Nb2VFe5B2 (P4/mbm); r²SCAN; net moment per formula unit 0.33 μB
Sc2ZrN2 (R-3m); r²SCAN; net moment per formula unit 0.00 μB
tetragonal manganese gallium selenide (#121); r²SCAN; net moment per formula unit 0.00 μB
monoclinic Li₄LuSc₃C₂O₄ (#12); r²SCAN; net moment per formula unit 0.00 μB
CsFe2Se3 (Cmcm); r²SCAN+rVV10; net moment per formula unit 0.00 μB
alpha-NaFeO2-type SrHfN₂; PBE; net moment per formula unit 0.00 μB
orthorhombic YCuGa₄ (#63); r²SCAN; net moment per formula unit 0.00 μB
BeS (Pc); r²SCAN; net moment per formula unit 0.00 μB
NbMn2Si2 (I4/mmm); r²SCAN (remark: the magnetic order is undecided); net moment per formula unit 4.76 μB
monoclinic EuMnOTe₂ (#12); r²SCAN; net moment per formula unit 10.15 μB
orthorhombic SrAlH₅ (#40); r²SCAN+rVV10; net moment per formula unit 0.00 μB
trigonal TiReS₃Se (#156); PBE+D3(BJ) (remark: another spin order may be lower); net moment per formula unit 0.71 μB
BaGa2SiS6 (P1); HSE06; net moment per formula unit 0.00 μB
rhombohedral Y₄As₃ (#166); r²SCAN+rVV10; net moment per formula unit 0.00 μB
tetragonal BeCdSi₂As₄ (#82); r²SCAN; net moment per formula unit 0.00 μB
monoclinic strontium triarsenide (#12); r²SCAN+rVV10; net moment per formula unit 0.00 μB
rhombohedral Rb₃Sc₃PaTe₈ (#166); r²SCAN+rVV10; net moment per formula unit 1.00 μB
BeSO4 (Pc); r²SCAN; net moment per formula unit 0.00 μB
Ce5N4F (C2/m); r²SCAN; net moment per formula unit 0.00 μB
orthorhombic AlH₂SBr₃ (#31); r²SCAN+rVV10; net moment per formula unit 0.00 μB
orthorhombic BaLuAuSe₃ (#63); r²SCAN; net moment per formula unit 0.00 μB
tetragonal LaCo₉In₂ (#127); PBE (remark: another spin order may be lower); net moment per formula unit 11.86 μB
tetragonal SrMgMnPt₂ (#119); PBEsol (remark: not the ground state); net moment per formula unit 4.24 μB
trigonal Li₂CdGe (#164); r²SCAN; net moment per formula unit 0.00 μB